Computed values

Calculations on free carriers (electrons) in trigonal AgZnRhF<sub>6</sub> (space group #163) with HSE06 with spin–orbit coupling (remark: The electrons are so heavy that they may hop rather than move in bands, which the calculation assumes) yield a thermopower at 900 K for a doping level of 1e+18 cm⁻³ of -859 μV/K, a thermopower at 900 K for a doping level of 1e+19 cm⁻³ of -660 μV/K, a thermopower at 900 K for a doping level of 1e+20 cm⁻³ of -462 μV/K and a thermopower at 900 K for a doping level of 1e+21 cm⁻³ of -263 μV/K.